DFT results

Task: estimate the HSE06 result for an interstitial Ag atom in amorphous O57.14Al28.57Mg14.29 (mean of the individual site values) (remark: this method missed its lab check; a learned potential made the glass; only 1 of 6 sites gave a value).
Answer: vertical defect level above Ev, charge state +1 to 0 4.38 eV and EC − Et, vertical transition +1 → 0 0.63 eV

Task: estimate the HSE06 result for interstitial O in amorphous Al42.86O42.86N14.29 (mean of the individual site values) (remark: this method missed its lab check in oxides; a learned potential made the glass; only 3 of 6 sites gave a value).
Answer: vertical defect level above Ev, charge state +1 to 0 3.49 eV, EC − Et, vertical transition +1 → 0 1.27 eV, vertical defect level above Ev, charge state 0 to +1 0.30 eV, EC − Et, vertical transition 0 → +1 4.43 eV, vertical defect level above Ev, charge state -1 to -2 4.00 eV and EC − Et, vertical transition -1 → -2 0.42 eV

Q: What does HSE06 give for Al-site Ba in amorphous O62.5Al25Hf12.5 (mean of the individual site values) (remark: this method missed its lab check; a learned potential made the glass)?
A: The vertical defect level above Ev, charge state 0 to -1 is 3.02 eV and the EC − Et, vertical transition 0 → -1 is 2.71 eV.

Q: What does HSE06 give for holes trapped by the film itself in amorphous O63.64Zr18.18Al18.18 (mean of the individual site values) (remark: this method missed its lab check; a learned potential made the glass)?
A: The vertical defect level above Ev, charge state +1 to 0 is 2.68 eV and the EC − Et, vertical transition +1 → 0 is 2.59 eV.

Q: What does HSE06 give for Hf-site Sn in amorphous O66.67Hf33.33 (mean of the individual site values) (remark: this method missed its lab check; a learned potential made the glass)?
A: The vertical defect level above Ev, charge state -1 to 0 is 2.46 eV, the EC − Et, vertical transition -1 → 0 is 3.16 eV, the vertical defect level above Ev, charge state -1 to -2 is 4.74 eV, the EC − Et, vertical transition -1 → -2 is 0.88 eV, the vertical defect level above Ev, charge state -2 to -1 is 1.53 eV and the EC − Et, vertical transition -2 → -1 is 4.09 eV.

Task: estimate the HSE06 result for an interstitial Mg atom in amorphous O63.64La18.18Si18.18 (mean of the individual site values) (remark: this method missed its lab check; a learned potential made the glass).
Answer: vertical defect level above Ev, charge state +1 to +2 2.96 eV, EC − Et, vertical transition +1 → +2 2.94 eV, vertical defect level above Ev, charge state 0 to +1 2.54 eV and EC − Et, vertical transition 0 → +1 3.23 eV

Q: What does HSE06 give for Zr-site Y in amorphous O66.67Zr33.33 (mean of the individual site values) (remark: this method missed its lab check; a learned potential made the glass; only 3 of 6 sites gave a value)?
A: The vertical defect level above Ev, charge state 0 to -1 is 2.64 eV and the EC − Et, vertical transition 0 → -1 is 2.59 eV.

Q: What does HSE06 give for Y-site Ta in amorphous O60Y40 (mean of the individual site values) (remark: this method missed its lab check; a learned potential made the glass)?
A: The vertical defect level above Ev, charge state +1 to +2 is 2.75 eV, the EC − Et, vertical transition +1 → +2 is 2.43 eV, the vertical defect level above Ev, charge state -1 to 0 is 3.52 eV and the EC − Et, vertical transition -1 → 0 is 1.74 eV.